Calculated properties

According to r2SCAN, indium-site lead (Pb_In) in La2Sc2In2O (space group I4/mmm) (1 in 10) has a lattice parameter a of 4.548 Å, a c-axis length of 16.85 Å, a mean distance between the dopant and its 9 nearest neighbours of 3.257 Å and a relative change in volume per atom of 0.001 %. At the r2SCAN level, Sc3MgPt2 (space group Pmc21) shows a reflectivity at 450 nm of 40 %, a reflectivity at 550 nm of 46 %, a reflectivity at 633 nm of 53 % and a reflectivity at 650 nm of 54 %. At the r2SCAN+rVV10 shifted to the HSE06 gap level, C5H6N4O (space group P21) shows a refractive index along the a axis at 589 nm of 1.70, a RI (λ = 589 nm, ⊥ ab plane) of 2.07 and a nb(589 nm) of 2.18. At the PBEsol level, NaAg3HfSe4 (space group P-43m) (remark: without LO-TO splitting) shows a highest-frequency Γ mode without LO–TO splitting of 244 cm^-1. According to r2SCAN+rVV10 shifted to the HSE06 gap, Rb3Tb2HoTe6 (space group C2/m) has a RI (λ = 589 nm, ⊥ ab plane) of 2.57, a nb(589 nm) of 2.84 and a refractive index along the a axis at 589 nm of 2.84. At the r2SCAN level, Zr2Mn4Ga3C3 (space group C2/c) shows a formation enthalpy of -0.4 eV per atom. At the r2SCAN+rVV10 level, Ge3Br5F (space group Cm) shows a formation enthalpy of -0.8 eV per atom. According to r2SCAN, YSc5Zn4 (space group P4/mmm) has a formation enthalpy of -0.3 eV per atom. At the r2SCAN level, Mg3Ag13 (space group P4mm) shows a real part of the relative permittivity at 633 nm of -18 and an imaginary part of the relative permittivity at 633 nm of 2.0. At the r2SCAN+rVV10 shifted to the HSE06 gap level, KPt2Se3 (space group R-3m) shows a refractive index extrapolated to infinite wavelength of 3.03, a high-frequency dielectric constant ε∞ of 9.16, a refractive index at a wavelength of 589 nm of 3.91, a birefringence in the long-wavelength limit of 0.659, a double refraction for 589 nm light of 1.762 and an optical absorption edge at 1 μm⁻¹ (direct transitions only) of 1.61 eV. According to r2SCAN, the (010) SnB5O7F3 surface (space group Cmc21) (2 F termination above F, from the bulk band edges) has a CBM depth below vacuum of 2.6 eV. At the r2SCAN+rVV10 level, amorphous Ta64Hf36 oxide (remark: a learned potential made the glass; this method failed its lab check; its conductivities tend to be low) shows a vibrational thermal conductivity at 600 K in the Allen–Feldman model of 0.790 W m⁻¹ K⁻¹. At the r2SCAN level, the (101) BaF4 surface (space group P21/m) (0.5 F (out of 2 F) termination above 1.5 F (out of 2 F) and Ba) shows a specific surface energy of 0.4 J/m^2. According to r2SCAN, BeAs2 (space group P21/c) has a 46 component of the elastic stiffness tensor in Voigt notation of 3.3 GPa. At the r2SCAN+U level, ZnIn2VO6 (space group P1) shows a specific isochoric heat capacity cv at T = 298 K of 0.439 J/g·K. At the r2SCAN level, the (100) surface of La2SiO4Te (space group Pbcm) shows a specific surface energy of 0.7 J/m^2.